## Cu overlayer on Ir(111) at a temperature of 250 °C and a pressure of 100 Pa
RPBE results
lowest exchange energy with the second layer: 0.76 eV
barrier of O + H: 1.21 eV

## Pt/Ru(0001) at +1% strain, 300 °C, 3000 Pa
PBE results
lowest exchange energy with the second layer: 0.70 eV
barrier of O + H: 0.67 eV
barrier of OH + H: 0.29 eV
log10 of the cleaning time in seconds: -5.85

## Os3Pd/Os(0001) under −2% strain at 140 °C and 10000 Pa
RPBE results
lowest exchange energy with the second layer: 1.21 eV
barrier of O + H: 1.70 eV
barrier of OH + H: 0.96 eV